At the DFT-r2SCAN level, Ba₂Ru₂P₂N (C2/m, no. 12) shows a Ru–N nearest-neighbor distance of 1.91 angstrom, a Ru–P nearest-neighbor distance of 2.32 angstrom and a Ba–N nearest-neighbor distance of 2.89 angstrom.

According to r2SCAN+U+rVV10, ordered VBr₀.₅Cl₁.₅ (C2/m, no. 12) has a V–Cl nearest-neighbor distance of 2.48 angstrom and a V–Br nearest-neighbor distance of 2.62 angstrom.

At the DFT-r2SCAN level, La₂NiRuO₆ (P2₁/c, no. 14) shows a Ru–O nearest-neighbor distance of 2.00 angstrom, a Ni–O nearest-neighbor distance of 2.04 angstrom and a La–O nearest-neighbor distance of 2.39 angstrom.

At the DFT-r2SCAN level, BaCuO2(O2) (P-1) shows a distance between nearest oxygen atoms of 1.30 angstrom, a Cu–O nearest-neighbor distance of 1.77 angstrom and a Ba–O nearest-neighbor distance of 2.58 angstrom.

At the r2SCAN+rVV10 level, Li₄PrEr₃Te₈ (R-3m, no. 166) shows a Li–Te nearest-neighbor distance of 2.97 angstrom, an Er–Te nearest-neighbor distance of 3.05 angstrom and a Pr–Te nearest-neighbor distance of 3.15 angstrom.

At the DFT-r2SCAN level, Li₃CaZn₈ (P3m1, no. 156) shows a distance between nearest zinc atoms of 2.54 angstrom, a Li–Zn nearest-neighbor distance of 2.94 angstrom and a Ca–Zn nearest-neighbor distance of 3.04 angstrom.

At the r2SCAN+rVV10 level, PbIn₂Br₆ (R3, no. 146) shows an In–Br nearest-neighbor distance of 2.65 angstrom and a Pb–Br nearest-neighbor distance of 2.99 angstrom.

At the DFT-r2SCAN level, Ruddlesden-Popper Ba₂RuO₄ shows a Ru–O nearest-neighbor distance of 2.00 angstrom and a Ba–O nearest-neighbor distance of 2.70 angstrom.

According to r2SCAN+rVV10, MgSnBi₂ (I-42d, no. 122) has a Mg–Bi nearest-neighbor distance of 2.87 angstrom and a Sn–Bi nearest-neighbor distance of 2.91 angstrom.

According to DFT-r2SCAN, K₂ZnPt₂O₆ (C2/m, no. 12) has a Pt–O nearest-neighbor distance of 2.04 angstrom, a Zn–O nearest-neighbor distance of 2.11 angstrom and a K–O nearest-neighbor distance of 2.68 angstrom.

At the r2SCAN+U level, La₃CoAl₂O₉ (P-3m1, no. 164) shows an Al–O nearest-neighbor distance of 1.88 angstrom, a Co–O nearest-neighbor distance of 1.90 angstrom and a La–O nearest-neighbor distance of 2.65 angstrom.

According to DFT-r2SCAN, Sc₂Ru₃In (Cmmm, no. 65) has a Sc–Ru nearest-neighbor distance of 2.75 angstrom and a Ru–In nearest-neighbor distance of 2.76 angstrom.

According to DFT-r2SCAN, YSc₅Ni₄ (P4/mmm, no. 123) has a Sc–Ni nearest-neighbor distance of 2.71 angstrom and a distance between nearest yttrium atoms of 3.18 angstrom.

According to r2SCAN+rVV10, CsRbGeSe₂S (C2/m, no. 12) has a Ge–S nearest-neighbor distance of 2.16 angstrom, a Ge–Se nearest-neighbor distance of 2.29 angstrom, a Rb–S nearest-neighbor distance of 3.29 angstrom and a Cs–S nearest-neighbor distance of 3.50 angstrom.

At the DFT-r2SCAN level, AgCuInCl₆ (C2, no. 5) shows a Cu–Cl nearest-neighbor distance of 2.29 angstrom, an In–Cl nearest-neighbor distance of 2.49 angstrom and an Ag–Cl nearest-neighbor distance of 2.67 angstrom.

According to r2SCAN+rVV10, Cs₃Sb (tricesium antimonide) (P6₃/mmc, no. 194) has a Cs–Sb nearest-neighbor distance of 3.78 angstrom and a distance between nearest cesium atoms of 3.84 angstrom.

At the r2SCAN+U level, Rb₂UPuO₆ (Fm-3m, no. 225) shows a U–O nearest-neighbor distance of 2.09 angstrom, a Pu–O nearest-neighbor distance of 2.24 angstrom and a Rb–O nearest-neighbor distance of 3.07 angstrom.

At the r2SCAN+U+rVV10 level, TlMoH2Br8 (P-1) shows a H–Br nearest-neighbor distance of 1.46 angstrom, a Mo–Br nearest-neighbor distance of 2.49 angstrom and a Tl–Br nearest-neighbor distance of 2.92 angstrom.

At the DFT-r2SCAN level, Mg₈RhIn₅ (I-4, no. 82) shows a Mg–Rh nearest-neighbor distance of 2.59 angstrom and a Mg–In nearest-neighbor distance of 2.89 angstrom.

According to DFT-r2SCAN, La₃AcZr₄O₁₄ (R-3m, no. 166) has a Zr–O nearest-neighbor distance of 2.11 angstrom, a La–O nearest-neighbor distance of 2.33 angstrom and an Ac–O nearest-neighbor distance of 2.42 angstrom.

At the r2SCAN+rVV10 level, Ba₂HfSe₄ (I4/mmm, no. 139) shows a Hf–Se nearest-neighbor distance of 2.57 angstrom and a Ba–Se nearest-neighbor distance of 3.18 angstrom.

At the DFT-r2SCAN level, Li₆NBrCl₂ (C2/m, no. 12) shows a Li–N nearest-neighbor distance of 1.91 angstrom, a Li–Cl nearest-neighbor distance of 2.40 angstrom and a Li–Br nearest-neighbor distance of 2.53 angstrom.

According to DFT-r2SCAN, Ag₅BiO₄ (P2₁/c, no. 14) has an Ag–O nearest-neighbor distance of 2.07 angstrom and a Bi–O nearest-neighbor distance of 2.16 angstrom.

At the DFT-r2SCAN level, Pb₂Nb₂O₃(SeO₃)₄ (C2/c, no. 15) shows a Se–O nearest-neighbor distance of 1.67 angstrom, a Nb–O nearest-neighbor distance of 1.80 angstrom and a Pb–O nearest-neighbor distance of 2.40 angstrom.

At the DFT-r2SCAN level, Sc₃As₂Te (P6₃/mmc, no. 194) shows a Sc–As nearest-neighbor distance of 2.68 angstrom and a Sc–Te nearest-neighbor distance of 2.99 angstrom.

At the DFT-r2SCAN level, HfNiIrZn (I-4m2) shows a Hf–Ir nearest-neighbor distance of 2.69 angstrom, a Hf–Ni nearest-neighbor distance of 2.69 angstrom and a Ni–Zn nearest-neighbor distance of 2.69 angstrom.

At the DFT-r2SCAN level, Cu2FeSnS4 (P-42m) shows a Cu–S nearest-neighbor distance of 2.30 angstrom, a Fe–S nearest-neighbor distance of 2.31 angstrom and a Sn–S nearest-neighbor distance of 2.45 angstrom.

According to r2SCAN+rVV10, Na₂ZrSb₂Se₆ (C2/m, no. 12) has a Zr–Se nearest-neighbor distance of 2.70 angstrom, a Sb–Se nearest-neighbor distance of 2.82 angstrom and a Na–Se nearest-neighbor distance of 2.96 angstrom.

According to DFT-r2SCAN, MgCo₂Ge (Fm-3m, no. 225) has a Co–Ge nearest-neighbor distance of 2.51 angstrom and a Mg–Co nearest-neighbor distance of 2.51 angstrom.

At the r2SCAN+rVV10 level, Nb2PSe10 (P21212) shows a P–Se nearest-neighbor distance of 2.18 angstrom, a distance between nearest selenium atoms of 2.31 angstrom and a Nb–Se nearest-neighbor distance of 2.62 angstrom.

At the DFT-r2SCAN level, SrLaPt₂Ge₄ (Amm2, no. 38) shows a Pt–Ge nearest-neighbor distance of 2.46 angstrom, a La–Ge nearest-neighbor distance of 3.29 angstrom and a Sr–Ge nearest-neighbor distance of 3.33 angstrom.

According to r2SCAN+rVV10, Bi₃O₂Se₃ (I4/mmm, no. 139) has a distance between nearest selenium atoms of 2.34 angstrom, a Bi–O nearest-neighbor distance of 2.36 angstrom and a Bi–Se nearest-neighbor distance of 2.64 angstrom.